Simulation summary

Task: estimate the r²SCAN+rVV10 result for ZnInF$_{5}$·7H$_{2}$O (P-1, no. 2).
Answer: 3d orbital population per Zn atom (occupied states) 10, band center ε_3d − E$_{VBM}$ of occupied Zn states -2.87 eV, 5s orbital population per In atom (occupied states) 0.4, band center ε_5s − E$_{VBM}$ of occupied In states -5.29 eV, 5p orbital population per In atom (occupied states) 0.6 and band center ε_5p − E$_{VBM}$ of occupied In states -3.58 eV

Q: What does r2SCAN give for Pd6Ge2Sb (P-62m)?
A: The unscreened Drude plasma frequency ħω_p is 4.26 eV, the smallest principal value of unscreened ħω_p is 4.14 eV, the lowest bulk plasmon energy is 14.96 eV, the plasmonic FOM (−Re ε/Im ε) at 633 nm is 0.09, the solar absorptance α$_{s}$ (opaque) is 40 % and the fraction of daylight transmitted by a 10-nm-thick film is 22 %.

Q: What does r²SCAN+rVV10 give for RbMo3Te3 (P63/m)?
A: The Mo 4d projected DOS at the Fermi level (states/eV per Mo atom) is 0.23, the Te 5s projected DOS at the Fermi level (states/eV per Te atom) is 0.001 and the Te 5p projected DOS at the Fermi level (states/eV per Te atom) is 0.043.

Q: What does r²SCAN+rVV10 give for Cs2AgSb (Cmcm)?
A: The electron effective mass along b is 0.43 mₑ, the electron effective mass along the c axis is 0.43 mₑ and the a-axis electron effective mass is 0.59 mₑ.

Q: What does r2SCAN give for a neutral S vacancy in 2H-LiNbS2 (P63/mmc)?
A: The ΔM$_{tot}$ per vacancy is 0.00 μ_B.

Task: estimate the PBEsol result for Pt$_{2}$Cr (Cm, no. 8) (remark: doubtful).
Answer: avg. NN distance at the Pt site (12 neighbors) 2.733 Å

Q: What does r2SCAN give for SnMg$_{6}$SiNF (F-43m, no. 216)?
A: The density is 3.297 g cm⁻³, the average nearest-neighbour interatomic distance is 2.302 Å, the cell parameter a is 8.689 Å and the avg. NN distance at the Mg site (2 neighbors) is 2.172 Å.

Task: estimate the r2SCAN result for PdCo$_{2}$V$_{2}$ (P4/mbm, no. 127).
Answer: ħω_p 2.34 eV, r.m.s. Fermi speed 1.92 ×10⁵ m/s, ρ$_{0λ}$ product 21.3 ×10⁻¹⁶ Ω m², smallest principal plasma frequency 2.04 eV, maximum Drude plasma frequency 2.86 eV and ρλ product along the best axis 15.7 ×10⁻¹⁶ Ω m²

Q: What does HSE06 give for Ca$_{2}$Cl$_{2}$S$_{2}$O$_{8}$ (C2/m, no. 12)?
A: The theoretical smallest direct gap is 3.97 eV and the theoretical fundamental gap including spin–orbit effects is 3.89 eV.

Q: What does r2SCAN give for Cu$_{8}$Ni$_{4}$Ca (I4/mmm, no. 139)?
A: The perceptual lightness L* is 80, the colour parameter a* is 1, the b* (CIELAB color) is 2 and the chroma in the CIE L*a*b* colour space is 2.

Task: estimate the optB88-vdW result for TaSe2 (R-3m) (+3.38% shear strain between [1-100] and [11-20]).
Answer: density of states within about 0.2 eV of the Fermi energy 0.573 states/eV per atom and average band velocity magnitude at E$_{F}$ 4.742 10⁵ m/s

Q: What does r2SCAN give for Zr3Fe2Si3 (Cmcm)?
A: The cell volume per atom is 16 Å³/atom.

Task: estimate the r²SCAN+rVV10 result for Fddd Sc2Te3(001) on Pm-3m RbGeI3(110).
Answer: work per unit area to separate the interface into two free surfaces 0.29 J m-2, smallest cross-interface atomic separation 3.04 Å and interface dipole barrier 0.69 eV

Task: estimate the r2SCAN result for Zn$_{2}$Au$_{3}$Sr$_{3}$ (Cmcm, no. 63).
Answer: unscreened Drude plasma frequency ħω_p 3.24 eV, smallest principal value of unscreened ħω_p 2.50 eV, lowest bulk plasmon energy 3.97 eV, width Δ(ħω) of the transparency band above the plasmon 0.00 eV, plasmonic FOM (−Re ε/Im ε) at 633 nm 0.54 and solar absorptance α$_{s}$ (opaque) 35 %

Q: What does PBEsol give for TlZnCsF$_{4}$ (I4mm, no. 107) (+2% axial strain in the [001] direction)?
A: The lowest optical-branch frequency at the BZ center (negative for an imaginary mode) is 31.60 1/cm, the ⟨ε$_{∞}$⟩ is 2.938, the n$_{∞}$ (orientational average) is 1.714 and the Δn (n$_{e}$ − n$_{o}$) is -0.052.

Task: estimate the r²SCAN shifted to the HSE06 gap result for ZrAg$_{2}$CaF$_{8}$ (Pmmm, no. 47).
Answer: RI at 589 nm (along a) 1.61, refractive index n along [010] at λ = 589 nm 1.62 and n (E ∥ c, λ = 589 nm) 1.62

Task: estimate the HSE06 + spin-orbit coupling result for Sc$_{2}$YN$_{3}$ (P-3m1, no. 164).
Answer: Seebeck coefficient along a at zero doping and T = 600 K -279 μV K⁻¹, Seebeck coefficient along a at zero doping and T = 900 K -188 μV K⁻¹, Seebeck coefficient along c at zero doping and T = 600 K -298 μV K⁻¹ and Seebeck coefficient along c at zero doping and T = 900 K -212 μV K⁻¹

Q: What does r2SCAN give for AlZnV$_{2}$ (P4/mmm, no. 123)?
A: The main component V$_{zz}$ of the EFG tensor at V is -0.20 ×10²¹ V/m², the η$_{Q}$(V) is 0.52, the V quadrupolar coupling constant C$_{Q}$ (absolute value) is 0.256 MHz, the highest-frequency V NQR line is 0.053 MHz, the main component V$_{zz}$ of the EFG tensor at Zn is -5.78 ×10²¹ V/m² and the η$_{Q}$(Zn) is 0.00.

Task: estimate the HSE06 + spin-orbit coupling result for Bi$_{2}$Ge$_{3}$S$_{6}$ (R3m, no. 160).
Answer: Seebeck coefficient along a at zero doping and T = 300 K -16 μV K⁻¹, Seebeck coefficient along a at zero doping and T = 600 K -21 μV K⁻¹ and Seebeck coefficient along a at zero doping and T = 900 K -24 μV K⁻¹

Q: What does r²SCAN+rVV10 give for Cs2KScBi2 (Ibam)?
A: The main component V$_{zz}$ of the EFG tensor at Cs is 5.16 ×10²¹ V/m², the η$_{Q}$(Cs) is 0.90, the Cs quadrupolar coupling constant C$_{Q}$ (absolute value) is 0.428 MHz, the highest-frequency Cs NQR line is 0.084 MHz, the main component V$_{zz}$ of the EFG tensor at K is -2.81 ×10²¹ V/m² and the η$_{Q}$(K) is 0.31.

Task: estimate the r²SCAN with HSE06 band edges result for largely disordered PdZr on amorphous Al2O3 with 7 O/nm² between them (remark: a learned potential made the glass; doubtful).
Answer: barrier height Φ$_{Bp}$ 4.559 eV

Q: What does r²SCAN+rVV10 give for amorphous Sb13Te87 (remark: a learned potential made the glass)?
A: The density is 5.82 g cm⁻³.

Q: What does r2SCAN give for HfTa2Sn (P42/mmc)?
A: The magnetization M is 0.0 μB/atom.

Q: What does r²SCAN with HSE06 band edges give for a H interstitial (H$_{\mathrm{i}}$) in MgCu$_{2}$SiS$_{4}$ (I-42m, no. 121) (under the most favorable growth conditions for the defect)?
A: The E$_{form}$ at the VBM (q = +1) is 0.83 eV and the E$_{form}$ at the VBM (q = -1) is 3.39 eV.